[DFT-r2SCAN] lanthanum indium aluminum germanide LaInAlGe2 (P3m1): formation energy per atom = -0.47 eV atom⁻¹